When YCuP2 (Fmm2) is calculated with DFT-r2SCAN, the field gradient Vzz (Y) is 2.61 ×10²¹ V/m², the field gradient's asymmetry (Y) is 0.36, the field gradient Vzz (Cu) is 0.66 ×10²¹ V/m², the field gradient's asymmetry (Cu) is 0.27, the quadrupole coupling size (Cu) is 3.51 MHz and the highest NQR line (Cu) is 1.78 MHz.

We ran r2SCAN+rVV10 on non-crystalline (SiO2)0.667(P2O5)0.173(B2O3)0.16 (remark: a learned potential made the glass; the cells have voids) and found that its density is 2.26 g/cm³.

We ran DFT-r2SCAN on InGaF6 (R-3) (T = 300 K) and found that its cubic forces at classical thermal displacements percent of harmonic is 19, its four phonon percent of heat carrying phonons scattering is 10 and its tunnelling percent of conductivity is 5.

We ran r2SCAN+rVV10 on KYGeS4 (P2_1) and found that its bulk modulus is 30 GPa.

We ran PBE0 on C4H6N2O4 (P-1) and found that its computed smallest direct gap is 5.591 eV.

When BaSn2O3 (C2/c) is calculated with MACE-MPA-0 (machine-learned potential) (remark: without LO-TO splitting), the top optical phonon is 560 cm-1.

When GaPOSe3 (P1) is calculated with DFT-r2SCAN (remark: signs depend on the cell's orientation), the piezoelectric strain coefficient (d21) is -1.8 pC/N, the piezoelectric strain coefficient (d22) is -0.4 pC/N, the piezoelectric strain coefficient (d23) is 1.9 pC/N, the piezoelectric strain coefficient (d24) is -1.6 pC/N, the piezoelectric strain coefficient (d25) is -0.5 pC/N and the piezoelectric strain coefficient (d26) is 1.5 pC/N.

We ran HSE06 + spin-orbit coupling on Cu2CdSiTe2Se2 (Fmm2) and found that its undoped conductivity over relaxation time (600 K) is 9.6e-05 ×10¹⁸ per Ω m s and its undoped conductivity over relaxation time (900 K) is 0.0068 ×10¹⁸ per Ω m s.

When KSmIn2I6 (R3) is calculated with r2SCAN+rVV10, the nearest neighbours (Sm–I) is 3.06 Å, the nearest neighbours (K–I) is 3.39 Å and the nearest neighbours (In–I) is 3.42 Å.

We ran DFT-r2SCAN on Ca2Au15Sb2 (R-3m) and found that its unscreened plasma energy of free electrons is 4.06 eV, its least unscreened plasma energy over polarisations is 3.47 eV, its plasmonic quality −ε1/ε2 at 633 nm is 0.67, its sunlight absorbed by an opaque piece is 33 %, its daylight through a 10 nm film is 31 % and its width of hyperbolic range is 0.00 eV.

We ran r2SCAN with HSE06 band edges on a N vacancy in GaAlN2 (Pmc2_1) (2b site (0.5, 0.34, 0.87)) (remark: further charges may be stable) and found that its transition level above valence band (+3/+2) is 0.65 eV, its transition level below conduction band (+3/+2) is 3.73 eV, its transition level above valence band (+2/+1) is 0.69 eV, its transition level below conduction band (+2/+1) is 3.69 eV, its transition level above valence band (+1/0) is 3.70 eV and its transition level below conduction band (+1/0) is 0.67 eV.

We ran r2SCAN+rVV10 on VO2(B) and found that its largest atomic moment is 1.01 μB, its magnetisation is 0.35 T, its size of the spin polarisation at Fermi level is 100 % and its lead of parallel spins over the best other order is 11.2 meV per magnetic atom.

When n-type carriers in Bi3W2SbO12 (P1) is calculated with HSE06 + spin-orbit coupling, the Seebeck coefficient at 300 K (doping 1e+18 per cm³) is -528 μV/K, the Seebeck coefficient at 300 K (doping 1e+19 per cm³) is -331 μV/K, the Seebeck coefficient at 300 K (doping 1e+20 per cm³) is -147 μV/K and the Seebeck coefficient at 300 K (doping 1e+21 per cm³) is -35 μV/K.

When Ti3BeB5 (P-62m) is calculated with DFT-r2SCAN, the volume is 9 Å³/atom.

When V2MoO8 (Cmm2) is calculated with r2SCAN+rVV10 (remark: has imaginary modes; without LO-TO splitting), the top optical phonon is 991 cm-1.

When CdZn2SeTe2 (I-4m2) is calculated with TASK, the computed smallest direct gap is 2.110 eV.

When Mg on In's site in Bi3In5S12 (C2/m) (site 2c at 0 0 0.5, in the growth that favours it most) is calculated with r2SCAN with HSE06 band edges, the formation energy with Fermi level at valence band top (charge +1) is 0.95 eV and the formation energy with Fermi level at valence band top (charge -1) is 1.18 eV.

When O on the As site in chalcopyrite BeGeAs2 is calculated with r2SCAN with HSE06 band edges, the zero phonon line (electron capture at charge 0) is 0.72 eV, the relaxation energy (electron capture at charge 0) is 0.39 eV, the mean phonon energy (electron capture at charge 0) is 27 meV, the lower bound on the Huang Rhys factor (electron capture at charge 0) is 14.7 and the classical barrier to nonradiative capture (electron capture at charge 0) is 0.07 eV.

We ran DFT-r2SCAN on SrSF (C2/m) and found that its bulk modulus is 51 GPa.

Experiment gives Pd on Ga2O3 (β) a Schottky barrier for electrons of 1.27 eV (1.1e+17 carriers per cm³, n-type, e-beam evaporated contact, ideality factor 1.05, I-V). We ran r2SCAN+rVV10 with HSE06 band edges on Pd(001) bonded to Ga2O3(01−12) (corundum structure) and found that its electron barrier is 1.81 eV.

When Sc2AlC MAX phase is calculated with DFT-PBEsol, the volume is 17 Å³/atom.

We ran r2SCAN+rVV10 on C18H12O14Y2 (P-1) and found that its energy above hull is 135 meV/atom, its cohesive energy is 5.67 eV/atom and its density is 2.14 g/cm³.

When TiCoRhAl (F-43m) is calculated with r2SCAN + spin-orbit coupling, the orbital moments (spins along a, Rh) is 0.003 μB.

We ran DFT-r2SCAN on Ti4InPN2 (P-6m2) and found that its interband ε2 (3 eV) is 14 and its interband ε2 (5 eV) is 8.6.

When S on F's site in BaMgF4 (Cmc21) (site 4a at 0 0.08 0.55) is calculated with r2SCAN with HSE06 band edges (remark: further charges may be stable), the emission width at 300 K (electron capture at charge 0) is 0.67 eV.

When Y2Te3 (R-3m) is calculated with r2SCAN+rVV10 shifted to the HSE06 gap, the refractive index at 589 nm (across c) is 3.47 and the refractive index at 589 nm (along c) is 3.29.

We ran HSE12 on Cu3In (I4/mmm) (on the lattice of Cu3Al) and found that its computed band gap is 0.0 eV.

When VMo (P4/nmm) is calculated with MACE-MPA-0 (machine-learned potential), the volume is 15 Å³/atom.

When MgFe2SbO6 (P1) is calculated with r2SCAN+U, the quadrupole coupling size (Sb) is 24.8 MHz and the highest NQR line (Sb) is 7.32 MHz.

We ran DFT-r2SCAN on Nb5Ru (P4/mmm) and found that its computed band gap is 0.0 eV.

When Sb on the Ge site in SrCu2GeSe4 (Ama2) (Δμ at the growth limit of lowest defect ΔHf) is calculated with r2SCAN with HSE06 band edges, the formation energy with Fermi level at valence band top (charge +1) is 0.48 eV, the formation energy with Fermi level at valence band top (charge 0) is 1.22 eV, the formation energy with Fermi level at valence band top (charge -1) is 2.38 eV and the formation energy with Fermi level at valence band top (charge -2) is 4.48 eV.

When In2BP3O12 (P6_3/m) is calculated with r2SCAN+D4, the energy of formation is -2.3 eV/atom.